First-principles data

tetragonal BiGa3Pt4Sr2 (space group P-4m2); r2SCAN; energy above hull 85 meV/atom; cohesive energy 4.54 eV/atom; states at Fermi level 0.38 per eV per atom; unenhanced Sommerfeld coefficient 9.1 mJ/(mol K²); density 10.79 g/cm³; formation energy with spin-orbit coupling -0.782 eV/atom
rhombohedral NaCa3C4O12 (space group R32); r2SCAN; energy above hull 54 meV/atom; cohesive energy 5.76 eV/atom; states at Fermi level 0.51 per eV per atom; unenhanced Sommerfeld coefficient 24.0 mJ/(mol K²); density 2.46 g/cm³
cubic PtBaAs (space group P213); r2SCAN+rVV10; isochoric heat capacity (50 K) 36.9 J/(mol K); isochoric heat capacity (100 K) 57.9 J/(mol K); isochoric heat capacity (200 K) 69.6 J/(mol K); isochoric heat capacity (298 K) 72.3 J/(mol K); isochoric heat capacity (600 K) 74.1 J/(mol K); isochoric heat capacity (1000 K) 74.7 J/(mol K)
hexagonal Sr2NO6H3 (space group P-62m); r2SCAN; isochoric heat capacity (50 K) 46 J/(mol K); isochoric heat capacity (100 K) 102 J/(mol K); isochoric heat capacity (200 K) 163 J/(mol K); isochoric heat capacity (298 K) 197 J/(mol K); isochoric heat capacity (600 K) 244 J/(mol K); isochoric heat capacity (1000 K) 264 J/(mol K)
cubic BaSnO3 (space group Pm-3m); r2SCAN, quasi-harmonic to first order, at constant pressure, with the electrons' part, if any; heat capacity at constant pressure at 300 K by r2SCAN 105.0 J/(mol K)
monoclinic Co5FeMn2Hf4 (space group C2/m); PBEsol+DMFT; electronic heat capacity coefficient γ 81.49 mJ/(mol K²)
Pd6PtAu (space group P4/mmm); r2SCAN; energy above hull 7 meV/atom; cohesive energy 4.25 eV/atom; states at Fermi level 1.26 per eV per atom; unenhanced Sommerfeld coefficient 23.68 mJ/(mol K²); density 13.98 g/cm³; formation energy with spin-orbit coupling -0.043 eV/atom
orthorhombic MnB4 (space group Immm), +1.5% biaxial strain in (001), no Poisson relaxation; PBEsol+DMFT; electronic heat capacity coefficient γ 10.975 mJ/(mol K²)
Ba3AuIn (space group Fmmm); r2SCAN; energy above hull 7 meV/atom; cohesive energy 2.96 eV/atom; states at Fermi level 0.72 per eV per atom; unenhanced Sommerfeld coefficient 8.45 mJ/(mol K²); density 6.28 g/cm³; formation energy with spin-orbit coupling -0.574 eV/atom
tetragonal MnInP (space group P4/nmm); PBEsol+DMFT; electronic heat capacity coefficient γ 10.683 mJ/(mol K²)
BaMgO2 (space group P3121); r2SCAN; vibrational entropy (50 K) 9.6 J/(mol K); vibrational entropy (100 K) 29.6 J/(mol K); vibrational entropy (200 K) 67.2 J/(mol K); vibrational entropy (298 K) 97.6 J/(mol K); vibrational entropy (600 K) 159.6 J/(mol K); vibrational entropy (1000 K) 209.2 J/(mol K)
Sc2AuGe (space group P21/m); r2SCAN; energy above hull 41 meV/atom; cohesive energy 4.70 eV/atom; states at Fermi level 0.68 per eV per atom; unenhanced Sommerfeld coefficient 6.40 mJ/(mol K²); density 7.48 g/cm³; formation energy with spin-orbit coupling -0.888 eV/atom
cubic Cu2Ag2F7 (space group Fd-3m); r2SCAN; energy above hull 0.0 meV/atom; cohesive energy 3.38 eV/atom; states at Fermi level 0.63 per eV per atom; unenhanced Sommerfeld coefficient 16.3 mJ/(mol K²); density 5.69 g/cm³
La2MgRh4P3 (space group P-4m2); r2SCAN; energy above hull 57 meV/atom; cohesive energy 5.26 eV/atom; states at Fermi level 0.43 per eV per atom; unenhanced Sommerfeld coefficient 10.2 mJ/(mol K²); density 7.72 g/cm³
tetragonal Al2ZnCu4Ti (space group P4/mmm); r2SCAN; energy above hull 49 meV/atom; cohesive energy 3.84 eV/atom; states at Fermi level 0.39 per eV per atom; unenhanced Sommerfeld coefficient 7.44 mJ/(mol K²); density 6.65 g/cm³
tetragonal Ni2MoZrSi4 (space group P4mm); PBEsol+DMFT; electronic heat capacity coefficient γ 15.144 mJ/(mol K²)
PtCu2 (space group C2/m); r2SCAN; energy above hull 17 meV/atom; cohesive energy 4.64 eV/atom; states at Fermi level 0.42 per eV per atom; unenhanced Sommerfeld coefficient 2.97 mJ/(mol K²); density 13.87 g/cm³; formation energy with spin-orbit coupling -0.140 eV/atom
monoclinic V4Mn2O9 (space group C2/c); r2SCAN+U; energy above hull 49 meV/atom; states at Fermi level 0.31 per eV per atom; unenhanced Sommerfeld coefficient 11.1 mJ/(mol K²); density 4.90 g/cm³
Y8Te (space group P-62m); r2SCAN; energy above hull 16 meV/atom; cohesive energy 4.25 eV/atom; states at Fermi level 0.86 per eV per atom; unenhanced Sommerfeld coefficient 18.27 mJ/(mol K²); density 4.82 g/cm³; formation energy with spin-orbit coupling -0.334 eV/atom
tetragonal Ti2Si (space group I4/mcm), at the lattice parameters of Ti2Ge; PBEsol+DMFT; electronic heat capacity coefficient γ 5.169 mJ/(mol K²)
GdY3V4O16 (space group C222); r2SCAN; vibrational entropy (50 K) 26 J/(mol K); vibrational entropy (100 K) 113 J/(mol K); vibrational entropy (200 K) 307 J/(mol K); vibrational entropy (298 K) 468 J/(mol K); vibrational entropy (600 K) 818 J/(mol K); vibrational entropy (1000 K) 1104 J/(mol K)
Bi2GeO5 (space group Cmc21); r2SCAN+rVV10, harmonic, at constant volume; harmonic heat capacity at 298 K by r2SCAN 159.2 J/(mol K)
trigonal BS (space group P-3m1); r2SCAN+rVV10, harmonic, at constant volume; harmonic heat capacity at 298 K by r2SCAN 31.4 J/(mol K)
orthorhombic LiGe2N3 (space group Cmc21); r2SCAN; vibrational entropy (50 K) 2.4 J/(mol K); vibrational entropy (100 K) 14.4 J/(mol K); vibrational entropy (200 K) 49.8 J/(mol K); vibrational entropy (298 K) 84.0 J/(mol K); vibrational entropy (600 K) 167.4 J/(mol K); vibrational entropy (1000 K) 238.2 J/(mol K)